Simulation summary

HSE06 predicts that strontium carbide-I has a unit-cell volume (Z = 2) of 114.8 Å³.

r²SCAN predicts that ScZrNb4Cu3 (No. 129) has a unit-cell volume of 306.2 Å³ and a number of formula units Z of 2.

r²SCAN gives SrMn2Sb2 (No. 164) a unit-cell volume (Z = 1) of 141.4 Å³.

r2SCAN+rVV10 predicts that RbCu3Cl4 (No. 5) has a unit-cell volume (Z = 2) of 371.0 Å³ and a volume per atom of 23.19 Å³.

r²SCAN predicts that Co6Ni5Pt (No. 71) has a unit-cell volume (Z = 2) of 266.6 Å³.

r²SCAN gives Ca3Pd2Pt (No. 123) a unit-cell volume (6 atoms) of 127.7 Å³ and a volume per atom of 21.28 Å³.

revTPSS predicts that Ag2ZnSiTe4 (No. 121) has a unit-cell volume (16 atoms) of 474.4 Å³.

LAK predicts that Pb2BO3Br (No. 150) has a unit-cell volume (7 atoms) of 150.7 Å³ and a volume per atom of 21.53 Å³.

r2SCAN+rVV10 gives chromium(II,III) fluoride (Cr2F5) (No. 15) a unit-cell volume of 346.9 Å³ and a number of atoms in the cell of 28.

LDA gives Cs3Cu2I5 (Pnma) (remark: it relaxed far from the starting structure) a unit-cell volume of 1513 Å³ and a number of atoms in the cell of 40.

SevenNet-0 (machine-learned potential) gives YBiSb4O8BrCl (No. 107) a unit-cell volume of 536.6 Å³ and a number of atoms in the cell of 32.

PET-OMAD-S (machine-learned potential) predicts that Mg2ZnHgSeTe3 (No. 6) has a unit-cell volume of 244.6 Å³ and a number of formula units Z of 1.

r2SCAN+rVV10 gives MgSn3As2Br2 (No. 164) a unit-cell volume of 225.4 Å³, a number of atoms in the cell of 8 and a volume per atom of 28.18 Å³.

r²SCAN predicts that Ba4Mn2Fe2O9 (No. 3) has a unit-cell volume (17 atoms) of 259.9 Å³.

PBEsol predicts that Ta3Cu (No. 221) has a unit-cell volume of 65.09 Å³, a number of atoms in the cell of 4 and a volume per atom of 16.27 Å³.

r²SCAN predicts that TiAuB (Cmcm) has a unit-cell volume (Z = 4) of 151.2 Å³.

HSE06 predicts that MgGa2Si2 (No. 139) has a unit-cell volume of 188.4 Å³, a number of atoms in the cell of 10 and a volume per atom of 18.84 Å³.

r²SCAN gives Sr3GaAl3 (No. 12) a unit-cell volume (Z = 4) of 821.2 Å³.

HSE06 gives AuCoO2 (No. 194) a unit-cell volume of 87.30 Å³, a number of atoms in the cell of 8 and a volume per atom of 10.91 Å³.

HSE06 predicts that In2GaAsP2 (No. 119) has a unit-cell volume (12 atoms) of 296.3 Å³.

PBE+D4 gives Na2Se (P63/mmc) a unit-cell volume (6 atoms) of 135.9 Å³ and a volume per atom of 22.65 Å³.

r²SCAN predicts that Hf3Ga5 (No. 63) has a unit-cell volume of 550.7 Å³, a number of atoms in the cell of 32 and a volume per atom of 17.21 Å³.

r2SCAN+rVV10 predicts that C12H9O3PSe (No. 161) has a unit-cell volume (hexagonal axes, 156 atoms) of 1730 Å³.

PBEsol predicts that Mg2Pd2Ga (Immm) has a unit-cell volume (10 atoms) of 171.7 Å³.

r²SCAN gives Y6IrAg5 (No. 65) a unit-cell volume (24 atoms) of 554.4 Å³.

r²SCAN predicts that CuGaO3 (Ibca) has a unit-cell volume of 796.8 Å³ and a number of atoms in the cell of 80.

r2SCAN+U gives manganese dioxide (MnO2) (No. 227) a unit-cell volume (Z = 16) of 525.6 Å³.

MS0 gives HfTa (No. 221) a unit-cell volume of 38.29 Å³ and a number of formula units Z of 1.

LDA predicts that potassium hexachlorotellurate (K2TeCl6) (No. 225) has a unit-cell volume (Z = 4) of 926.7 Å³ and a volume per atom of 25.74 Å³.

HSEsol gives Hf2Zr3TiN6 (No. 189) a unit-cell volume (Z = 1) of 134.1 Å³.

PBEsol gives AuAgPd2In2 (No. 8) a unit-cell volume (12 atoms) of 204.8 Å³ and a volume per atom of 17.07 Å³.

r²SCAN predicts that YbPt3 (No. 221) (remark: doubtful) has a unit-cell volume of 67.44 Å³ and a number of atoms in the cell of 4.